Task: estimate the r2SCAN+rVV10 result for AgMgInSe3 (Cm).
Answer: net moment per formula unit 0.00 μB

Q: What does DFT-r2SCAN give for BaPdSbF (P4/nmm)?
A: The net magnetic moment is 0.00 μB/formula unit.

Q: What does DFT-r2SCAN give for BaPb2IF5 (P4/nmm)?
A: The net moment m per formula unit is 0.00 Bohr magnetons.

Q: What does DFT-r2SCAN give for Na2RhAs (Cmcm)?
A: The net magnetic moment is 1.4 μB per formula unit.

Q: What does DFT-r2SCAN give for Ca2Au2O3 (Cmme)?
A: The net moment is 0.00 μB/formula unit.

Q: What does r2SCAN+rVV10 give for Nb2VSe4Te2 (P3m1)?
A: The net moment m per formula unit is 1.03 Bohr magnetons.

Task: estimate the DFT-r2SCAN result for CuRh2Se4 (Fd-3m).
Answer: total magnetization 0.00 μB per formula unit

Task: estimate the DFT-r2SCAN result for CaCdZn (Pnma).
Answer: total magnetic moment 0.00 μB/formula unit

Task: estimate the DFT-r2SCAN result for BaHfAg4 (Cmmm) (remark: the magnetic order is undecided).
Answer: total magnetic moment per formula unit 0.58 μB

Q: What does r2SCAN+rVV10 give for PbCN2 (P21/m)?
A: The magnetic moment is 0.00 μB/formula unit.

Q: What does DFT-HSE06 give for Li2CdSiS4 (Pmn21)?
A: The magnetic moment per formula unit is 0.00 μB.

Q: What does DFT-r2SCAN give for MgV2O6 (C2/c)?
A: The magnetic moment per formula unit is 0.00 μB.

Q: What does PBEsol+SOC give for Dy2CN2O2 (P-3m1) (remark: other calculations of this phase find no net moment)?
A: The magnetic moment is 9.82 μB per formula unit.

Q: What does PBE+U give for Sr2FeVO6 (P4/mmm) (remark: other calculations of this phase find no net moment)?
A: The total magnetic moment per formula unit is 5.0 μB.

Task: estimate the r2SCAN+rVV10 result for CsNa2Pu2Br7 (I4/mmm).
Answer: total spin moment 12.0 μB per formula unit

Task: estimate the HSEsol result for EuHg7Zn8Se8S8 (R3m).
Answer: net magnetic moment 7.00 μB per formula unit

Q: What does DFT-r2SCAN give for Ca4Ta2O9 (P-3c1)?
A: The total magnetization is 0.00 μB per formula unit.

Task: estimate the DFT-r2SCAN result for FeCuC (P-1).
Answer: total magnetic moment per formula unit 2.7 μB

Task: estimate the r2SCAN+rVV10 result for SnNbCl6 (C2/m).
Answer: total magnetization 1.00 μB per formula unit

Task: estimate the r2SCAN+rVV10 result for PbSn2SeI4 (I4/mcm).
Answer: magnetic moment per formula unit 0.00 μB

Task: estimate the DFT-HSE06 result for Mn3SnC (Cmcm) (remark: doubtful: it relaxed to a cell whose proportions differ from the given one's by over 8%; another spin order may be lower).
Answer: net moment m per formula unit 11.89 Bohr magnetons

Task: estimate the DFT-r2SCAN result for Pr2Mo3O12 (C2/c) (remark: 4f moments left out).
Answer: magnetic moment per formula unit 0.00 μB

Q: What does r2SCAN+U give for Cs3MoO4 (Pnma)?
A: The net magnetic moment is 0.00 μB/formula unit.

Task: estimate the BEEF-vdW result for CoNiF2Br2 (Pm) (remark: another spin order may be lower).
Answer: total spin moment 5.00 μB per formula unit